DFT results

CaNi2Ga2 (I4/mmm, no. 139); r²SCAN; site-averaged Ni spin moment (incl. induced contributions) 0.16 μB
Ta2B (101)/ScVO4 (101) stack; r2SCAN+rVV10; shortest nearest-neighbor distance across the interface 2.00 angstrom; interface dipole potential step ΔV 0.03 eV